{"compound": "Mg2BeO3", "space_group": "Cc", "method": "r2SCAN+D3(BJ)-ATM", "V/N [Å³ per atom]": 10}
{"compound": "Al₇N₈Sc", "space_group": "Cm, #8", "method": "r2SCAN + SOC", "spin-splitting energy ΔE (VB) [meV]": 2, "CB spin splitting [meV]": 0.00}
{"compound": "F₂Li₅O₆V₃", "space_group": "Pmma, #51", "method": "r2SCAN+U", "ΔEf [eV per atom]": -2.6}
{"compound": "shandite-type Co₃S₂Sn₂", "system": "neutral Sn-site vacancy, 3a site (0, 0, 0), Sn-rich conditions", "method": "DFT-r2SCAN", "ΔEf [eV]": 2.0}
{"compound": "brownmillerite-type Fe₂O₅Sr₂", "space_group": "Ima2, #46", "experiment": "formation enthalpy = -509.6 kcal/mol, or -2.455 eV/atom (298 K)", "method": "r2SCAN+U", "ΔEf [eV per atom]": -2.4}
{"compound": "film of bcc Mo(110) on cubic ZnS(110)", "method": "r2SCAN+rVV10", "minimum interfacial distance [Å]": 2.43, "interface dipole [eV]": 0.544}
{"compound": "AgCoCuSn", "space_group": "Pmmm, #47", "method": "PET-OMat-S (machine-learned potential)", "remark": "without LO-TO splitting", "highest Γ-point phonon frequency [cm-1]": 200}
{"compound": "PSSe₃Y", "space_group": "P1̄, #2", "method": "r2SCAN+rVV10", "single-crystal elastic constant C24 [GPa]": -1.4, "single-crystal elastic constant C25 [GPa]": 0.9, "single-crystal elastic constant C26 [GPa]": -2.6, "single-crystal elastic constant C34 [GPa]": 3.6, "single-crystal elastic constant C35 [GPa]": 0.1, "single-crystal elastic constant C36 [GPa]": 0.3}
{"compound": "C₂K₂Pt", "space_group": "P3̄m1, #164", "method": "DFT-HSE06", "calculated Eg (direct) [eV]": 1.66}
{"compound": "InGeNbO6", "space_group": "P42nm", "method": "r2SCAN + SOC", "r2SCAN Eg w/ SOC [eV]": 2.61}
{"compound": "C16H16BrNO5", "space_group": "P21", "method": "r2SCAN+rVV10", "average Bader charge of C [e]": 0.27, "average Bader charge of H [e]": 0.13, "average Bader charge of O [e]": -1.10, "average Bader charge of N [e]": -0.71, "average Bader charge of Br [e]": -0.12}
{"compound": "Co4Pt3Mn2", "space_group": "C2/m", "system": "-1.2% biaxial strain in the (001) plane", "method": "DFT-HSE06", "density of states N(E) averaged over approximately EF ± 0.2 eV [states/eV per atom]": 0.303, "spin polarisation near the Fermi level [%]": -30.11, "largest local magnetic moment (spin contribution) [μ_B]": 3.937}